Computed values

Rb3Nb2AsSe11 (Cc), on the r2SCAN+rVV10 structure; r2SCAN0; theoretical band gap Eg 2.78 eV
Ca2As (I4/mmm, no. 139); r2SCAN+rVV10; theoretical band gap Eg 0.00 eV
sodium alanate (Cmcm, no. 63); r2SCAN; theoretical band gap Eg 5.45 eV
BaFe12O19 (P63mc); HSE06; theoretical band gap Eg 2.69 eV
Y3Ag2Al (P-3m1), (10-10) surface, 4.4 Å film; TM; theoretical band gap Eg 0.00 eV
NiTiAsO6 (P-31c, no. 163); HSE06; theoretical band gap Eg 0.75 eV
gudmundite (FeSbS); r2SCAN; theoretical band gap Eg 0.84 eV
AlBN2 (P-4m2, no. 115), at 5 gigapascals; LAK; theoretical band gap Eg 4.06 eV
Mg3Lu4Al (P4/mmm, no. 123), (001) biaxial strain, ε = +2.4%; AM05; theoretical band gap Eg 0.00 eV
Sc3GeSe2 (Immm, no. 71), uniaxial [100] strain of +3%; HSE12; theoretical band gap Eg 0.00 eV
Y2AlGaO4S2 (I4mm, no. 107); HSE06; theoretical band gap Eg 3.77 eV
Ac3Ni2AlO9 (P-3m1); r2SCAN+U; theoretical band gap Eg 0.00 eV